With r2SCAN, we obtain for BaZnAl in Imm2 a unit cell volume (Z = 4) of 326.2 Å³.

With r2SCAN, we obtain for SnBi<sub>2</sub>O<sub>6</sub> in Pna2<sub>1</sub> a conventional cell volume (36 atoms) of 497.5 Å³.

With PBEsol, we obtain for ordered Ge<sub>0.5</sub>Si<sub>0.5</sub>C in P-4m2 a volume of the unit cell (4 atoms) of 44.37 Å³ and a volume per atom of 11.09 Å³.

Calculations on Mn<sub>5</sub>LaP<sub>3</sub> in Cmcm with r2SCAN yield a unit cell volume of 559.4 Å³, a number of atoms in the cell of 36 and a volume per atom of 15.54 Å³.

Calculations on Ni<sub>4</sub>TaP<sub>2</sub> in P4<sub>2</sub>/mnm with PBE yield a volume of the unit cell of 165.8 Å³ and a number of atoms in the cell of 14.

With vdW-DF2, we obtain for Mg<sub>3</sub>Sb<sub>2</sub> in P-3m1 a unit cell volume of 144.2 Å³, a number of formula units Z of 1 and a volume per atom of 28.84 Å³.

With LDA, we obtain for MoTa<sub>2</sub>Nb<sub>3</sub> in Amm2 a volume of the conventional unit cell (12 atoms) of 203.0 Å³.

With PET-OMat-S (machine-learned potential), we obtain for MgYZn2Ga in I-4m2 a unit cell volume of 196.1 Å³ and a number of atoms in the cell of 10.

With r2SCAN, we obtain for HgPdZrMg in F-43m a unit-cell volume (16 atoms) of 302.2 Å³.

Calculations on ZnMgSSe in Pm with PBEsol yield a unit cell volume of 179.8 Å³ and a number of formula units Z of 2.

With HSE06, we obtain for Tl<sub>4</sub>HgP<sub>4</sub>Te in R3m a cell volume (hexagonal axes, Z = 3) of 863.5 Å³.

Calculations on SnTiCa<sub>2</sub>O<sub>6</sub> in P4/mmm with PBEsol yield a cell volume V (10 atoms) of 122.0 Å³.

With AM05, we obtain for Pt2Cu3 in P-3m1 a volume of the conventional unit cell of 73.55 Å³, a number of formula units Z of 1 and a volume per atom of 14.71 Å³.

Calculations on BaInH<sub>3</sub> in Pm-3m with LDA yield a unit cell volume of 73.62 Å³ and a number of atoms in the cell of 5.

Calculations on MgInPS in Pmn21 with HSE06 yield a conventional cell volume of 389.4 Å³, a number of atoms in the cell of 16 and a volume per atom of 24.34 Å³.

With rMS-RPBEl, we obtain for Zr2MoGe2 in P4/mbm a volume of the conventional unit cell of 177.8 Å³, a number of atoms in the cell of 10 and a volume per atom of 17.78 Å³.

With PET-OMat-S (machine-learned potential), we obtain for AlSn<sub>2</sub>Mn<sub>3</sub> in Cmmm (remark: not the ground state) a cell volume V (12 atoms) of 196.9 Å³.

Calculations on Ag<sub>6</sub>TiLa in P3m1 with r2SCAN yield a unit cell volume (64 atoms) of 1272 Å³ and a volume per atom of 19.88 Å³.

With r2SCAN, we obtain for LiAl2B2 in R-3m a unit cell volume (hexagonal axes, Z = 12) of 717.0 Å³.

Calculations on ZnCaAsI in R3m with PBE yield a cell volume (hexagonal axes, 12 atoms) of 377.6 Å³.

With PBEsol, we obtain for SnTiSr<sub>2</sub>O<sub>6</sub> in Fm-3m a conventional cell volume (Z = 4) of 503.2 Å³.

Calculations on SnSi<sub>2</sub> in P3m1 with PET-OMat-S (machine-learned potential) yield a volume of the unit cell (Z = 4) of 300.6 Å³.

With r2SCAN+rVV10, we obtain for W2TeSe3 in P-3m1 a unit cell volume of 262.7 Å³ and a number of atoms in the cell of 12.

Calculations on TaMo in Pm-3m with PBEsol yield a volume of the conventional unit cell of 32.65 Å³, a number of formula units Z of 1 and a volume per atom of 16.32 Å³.

With PBEsol, we obtain for Al<sub>3</sub>CoAg<sub>2</sub> in P4/mmm a cell volume V (6 atoms) of 86.12 Å³.

With r2SCAN, we obtain for MnF2 in Fm-3m a unit cell volume (Z = 4) of 137.5 Å³.

Calculations on Na2CrF6 in P-3 with PBE+U yield a cell volume V (27 atoms) of 374.2 Å³.

Calculations on Be<sub>3</sub>P<sub>2</sub> in Ia-3 with r2SCAN yield a cell volume V (Z = 16) of 1060 Å³.

Calculations on Zn<sub>2</sub>Mn<sub>2</sub>RbAs<sub>3</sub> in P4mm with r2SCAN+rVV10 yield a unit cell volume (Z = 1) of 176.4 Å³.

With SevenNet-0 (machine-learned potential), we obtain for ordered Mg<sub>0.4</sub>Cd<sub>0.2</sub>Zn<sub>0.4</sub>O in I-4m2 a unit cell volume (20 atoms) of 264.1 Å³ and a volume per atom of 13.20 Å³.

With EAM (force field), we obtain for Cu<sub>2</sub>CoTi in P4mm (remark: doubtful: it relaxed to a cell whose proportions differ from the given one's by over 8%) a unit cell volume (Z = 1) of 52.85 Å³.

With rVV10, we obtain for AlB3P4 in C2/m a cell volume (Z = 4) of 542.4 Å³.